Crystal & Symmetry & Method & Optical absorption per unit volume of a small spherical particle in water between 400 and 700 nm [μm²/μm³] & Optical absorption per unit volume of a small spherical particle in water between 700 and 1350 nm [μm²/μm³] \\
\hline
BaMg2 & Fd-3m & r2SCAN & 30 & 5.2 \\